Simulation summary

- triclinic SrCaV(PO4)2 (P-1, triclinic): HSE06 max abs(m) in V atomic spheres 2.23 μ_B
- triclinic C7H8BrCuNO (P-1, triclinic): HSE06 max abs(m) in Cu atomic spheres 0.67 μ_B
- FeV3O8 (Cm): HSE06 max abs(m) in Fe atomic spheres 3.94 μ_B, max abs(m) in V atomic spheres 0.72 μ_B, max abs(m) in O atomic spheres 0.14 μ_B
- monoclinic BiMnO4 (P2/c, monoclinic): HSE06 max abs(m) in Mn atomic spheres 2.62 μ_B
- tetragonal Mg14NiFeO16 (P4/mmm, tetragonal): HSE06 max abs(m) in Fe atomic spheres 3.44 μ_B, max abs(m) in Ni atomic spheres 1.69 μ_B
- monoclinic KNaVO3 (C2/c, monoclinic): HSE06 max abs(m) in V atomic spheres 0.73 μ_B
- monoclinic C4H16Cl4CuN2O2 (C2/c, monoclinic): HSE06 max abs(m) in Cu atomic spheres 0.67 μ_B
- triclinic Ca2Cr2O7 (P-1, triclinic): HSE06 max abs(m) in Cr atomic spheres 0.83 μ_B, max abs(m) in O atomic spheres 0.10 μ_B
- orthorhombic RbLuCuS3 (Cmcm, orthorhombic): HSE06 max abs(m) in Cu atomic spheres 0.47 μ_B, max abs(m) in S atomic spheres 0.13 μ_B
- triclinic BaSrCeCrO6 (P1, triclinic): HSE06 max abs(m) in Cr atomic spheres 1.68 μ_B
- monoclinic CeInSn2Br8 (P2/m, monoclinic): HSE06 max abs(m) in Ce atomic spheres 0.99 μ_B
- BaCaCo2F8 (P-1): HSE06 max abs(m) in Co atomic spheres 2.61 μ_B
- Ca2UMoO6 (R3): HSE06 max abs(m) in Mo atomic spheres 1.70 μ_B, max abs(m) in U atomic spheres 0.97 μ_B
- cubic TiVF6 (Fm-3m, cubic): HSE06 max abs(m) in V atomic spheres 2.15 μ_B, max abs(m) in Ti atomic spheres 0.14 μ_B
- monoclinic CrVO4 (P2_1, monoclinic): HSE06 max abs(m) in Cr atomic spheres 2.40 μ_B, max abs(m) in V atomic spheres 0.11 μ_B; vs experiment: CrVO4 (CrVO4 type, Cmcm): ordered moment 2.1 μB (for Cr, neutron diffraction)
- olivine LiFeAsO4: HSE06 max abs(m) in Fe atomic spheres 3.46 μ_B